Computed values

| formula | symmetry | theory | result |
|---|---|---|---|
| tetragonal BaTiO3 | P4mm | HSE06 hybrid DFT | unit cell volume 64.65 Å³; number of atoms in the cell 5; volume per atom 12.93 Å³ |
| In4AuCu7 | No. 10 | MACE-MPA-0 (machine-learned potential) | unit cell volume (12 atoms) 189.8 Å³ |
| AlGaBAs2P | No. 4 | r2SCAN meta-GGA | unit cell volume (12 atoms) 225.2 Å³ |
| In2ZnTi3 | No. 123 | r²SCAN+SOC | unit cell volume 106.1 Å³; number of atoms in the cell 6; volume per atom 17.68 Å³ |
| rutile GeO2 | - | DFT (PBE) | unit cell volume 57.82 Å³; number of atoms in the cell 6 |
| Rh3Ni2W | No. 65 | r2SCAN meta-GGA | unit cell volume 156.6 Å³; number of formula units Z 2 |
| InP | No. 136 | r²SCAN+D3(BJ)-ATM | unit cell volume 214.7 Å³; number of formula units Z 4 |
| SrBa2SeO6 | No. 225 | r2SCAN meta-GGA | unit cell volume (40 atoms) 588.1 Å³; volume per atom 14.70 Å³ |